Computed values

ZnSbO2I (P21/m) by DFT (LDA) (remark: doubtful) => mean electron mass 1.14 electron masses
BaBi2O4 (Fd-3m, no. 227) by LAK => mean electron mass 0.42 electron masses
SrFe2OS2 (Pmmn) by DFT (r2SCAN) => mean electron mass 6.20 electron masses
Pb2BrCl3 (P3m1, no. 156) by r²SCAN+rVV10 => mean electron mass 0.68 electron masses
Cu2MoSe4 (I-42m, no. 121), freestanding sheet, 4L by DFT (LDA) => mean electron mass 0.85 electron masses
SrRhIrP2 (P3221, no. 154) by DFT (r2SCAN) => mean electron mass 1.40 electron masses
MgAl2B2O7 (R32) by N12 => mean electron mass 0.56 electron masses
ZnSb2O(PO4)2 (P212121, no. 19) by DFT (r2SCAN) => mean electron mass 6.20 electron masses
Co(BrO4)2·6H2O (P-3m1) by r²SCAN+rVV10 => mean electron mass 0.85 electron masses
Na2LiTaS4 (P-42m, no. 111) by DFT (PBEsol) => mean electron mass 1.73 electron masses
lithium hexafluorostannate (P321, no. 150) by DFT (r2SCAN) => mean electron mass 0.77 electron masses
SbP2O6F (C2/c, no. 15) by DFT (r2SCAN) => mean electron mass 1.50 electron masses
C22H10Cl4N2 (P-1, no. 2), P = 2 GPa by SOGGA => mean electron mass 1.51 electron masses
Ba2PoO (P4/nmm, no. 129) by r²SCAN+rVV10 => mean electron mass 0.37 electron masses
Rb4MnBr7 (C2/m, no. 12) by r²SCAN+U+rVV10 => mean electron mass 7.60 electron masses
Y2GeO4(CO3) (P-1, no. 2) by DFT (r2SCAN) => mean electron mass 0.68 electron masses
KNaS3 (Cmc21, no. 36) by r²SCAN+rVV10 => mean electron mass 0.58 electron masses
Sn4OSe3 (Pmn21, no. 31) by r²SCAN+rVV10 => mean electron mass 0.59 electron masses
CaCrO3 (P-1, no. 2) by r²SCAN+U => mean electron mass 5.10 electron masses
CsMn2Br6 (C2/m, no. 12) by r²SCAN+U+rVV10 => mean electron mass 3.00 electron masses
B-vanadium(V) oxide (C2/c, no. 15) by GLLB-SC => mean electron mass 1.60 electron masses
HgHfN2 (P3m1) by SCAN+rVV10 => mean electron mass 0.14 electron masses
MgBeSi2As4 (I-4, no. 82), -3% biaxial (001) strain at constant perpendicular cell length by LAK (remark: doubtful) => mean electron mass 0.34 electron masses
Al2GaB3N6 (P31m, no. 157) by DFT (LDA) => mean electron mass 0.69 electron masses